First-principles data

[r²SCAN] trigonal Mo2N4Zn3 in P3m1: heat of formation = -0.11 eV atom⁻¹
[optB88-vdW] SnSiO4 in Cc: calculated E_g = 3.12 eV
[HSE] monoclinic Ag2CeCl8Na in P2/m: calculated E_g = 0.30 eV
[r2SCAN+rVV10] cubic Ca3I3P in I4132, at 600 kelvin: wavenumber below which modes carry 50% of the heat in a polycrystal with 100 nm grains = 28 cm^-1, wavenumber below which modes carry 90% of the heat in a polycrystal with 100 nm grains = 75 cm^-1
[r²SCAN] monoclinic As3KMg3O12Pd in C2/c: Bader volume averaged over K sites = 17.2 Å3, Bader volume averaged over Mg sites = 4.8 Å3, Bader volume averaged over Pd sites = 18.0 Å3, Bader volume averaged over As sites = 7.4 Å3, Bader volume averaged over O sites = 14.4 Å3
[HSE] monoclinic K3LaSe6Tb2 in C2/m (remark: 4f levels left out): calculated E_g = 2.80 eV
[r²SCAN] rhombohedral PPt8Te7 in R3m: heat of formation = -0.37 eV atom⁻¹
[r2SCAN+rVV10] tetragonal Ba2F2HgTe2 in P-4m2: distance between the nearest barium and fluorine atoms = 2.66 angstrom, distance between the nearest mercury and tellurium atoms = 2.85 angstrom